DFT results

Compound & Space group & Method & Result \\
\hline
orthorhombic stannous oxide (SnO) & Pmn21, No. 31 & r2SCAN+rVV10 & electron mass (along a) 0.19 m_e; electron mass (along b) 0.51 m_e; electron mass (along c) 0.84 m_e \\
tetragonal Ca3Mg2V3O12 & I41/acd, No. 142 & r2SCAN+U & electron mass (in the ab plane) 34 m_e; electron mass (along c) 12 m_e \\
triclinic C7H6ClNS & P-1, No. 2 & r2SCAN+rVV10 & electron mass (normal to the ac plane) 3.3 m_e; electron mass (at 2° from the normal to the bc plane) 7.7 m_e; electron mass (along c) 25 m_e \\
triclinic Tl2FeSnCl6 & P-1, No. 2 & r2SCAN+U+rVV10 & electron mass (at 14° from [101]) 1.7 m_e; electron mass (at 9° from the normal to the ac plane) 1.9 m_e; electron mass (at 11° from [10−1]) 2.2 m_e \\
orthorhombic Li2RuH6 & Immm, No. 71 & r2SCAN & electron mass (along a) 0.16 m_e; electron mass (along c) 0.65 m_e; electron mass (along b) 1.1 m_e \\
monoclinic Rb2ZrSi2O7 & P21/m, No. 11 & r2SCAN & electron mass (along b) 0.92 m_e; electron mass (along [101]) 1.3 m_e; electron mass (at 13° from [10−1]) 3.6 m_e \\
trigonal Cs3NaHg2F8 & P-3m1, No. 164 & r2SCAN & electron mass (in the ab plane) 0.78 m_e; electron mass (along c) 0.72 m_e \\
monoclinic Y2Mo4O15 & P21/c, No. 14 & r2SCAN & electron mass (at 4° from the normal to the ab plane) 3.3 m_e; electron mass (along b) 4.3 m_e; electron mass (at 4° from a) 8.5 m_e \\